Computed values

hexagonal SrZnOSe (No. 186); DFT-r2SCAN; volume of the conventional unit cell: 165.3 Å³; number of atoms in the cell: 8; volume per atom: 20.66 Å³
MgCuZn2 (I-4m2); DFT (LDA); volume of the conventional unit cell (Z = 2): 108.6 Å³
orthorhombic SrCa2Cr3Ni3P6 (No. 22); DFT-PBEsol; volume of the conventional unit cell (60 atoms): 935.5 Å³
rhombohedral Li3Ag3H2 (No. 166); vdW-DF3-opt2; volume of the conventional unit cell (hexagonal axes): 296.9 Å³; number of formula units Z: 3
Mo6RuAl (Pm-3); vdW-DF-cx; volume of the conventional unit cell (8 atoms): 121.2 Å³
monoclinic LiMgMoN3 (No. 9); DFT-r2SCAN; volume of the conventional unit cell: 303.4 Å³; number of formula units Z: 4
In3GaSbAs3 (R3m); DFT-PBE; volume of the conventional unit cell (hexagonal axes): 713.5 Å³; number of atoms in the cell: 24
In2GaSb3N6 (Cm); DFT-PBE; volume of the conventional unit cell: 456.0 Å³; number of formula units Z: 2
rhombohedral Au3BO3 (No. 167); DFT-r2SCAN; volume of the conventional unit cell (hexagonal axes, Z = 6): 609.0 Å³
rhombohedral MgGdPd4In2 (No. 166); DFT-PBEsol; volume of the conventional unit cell (hexagonal axes): 425.3 Å³; number of formula units Z: 3
rhombohedral ZnSnN2 (No. 160); PET-OMAD-S (machine-learned potential); volume of the conventional unit cell (hexagonal axes): 162.1 Å³; number of formula units Z: 3; volume per atom: 13.51 Å³
orthorhombic ZrNiC2 (No. 62); DFT-PBE; volume of the conventional unit cell (16 atoms): 159.7 Å³
orthorhombic ordered Si0.5Ge0.5 (No. 44); PET-OMAD-S (machine-learned potential); volume of the conventional unit cell (12 atoms): 254.7 Å³; volume per atom: 21.23 Å³
tetragonal ordered PbS0.2Se0.8 (No. 87); DFT-r2SCAN; volume of the conventional unit cell: 578.2 Å³; number of atoms in the cell: 20
monoclinic YLaGe2O7 (No. 5); DFT-PBEsol; volume of the conventional unit cell: 322.6 Å³; number of atoms in the cell: 22; volume per atom: 14.66 Å³
monoclinic MgHg2Se2Te (No. 8); DFT-PBEsol; volume of the conventional unit cell: 357.4 Å³; number of atoms in the cell: 12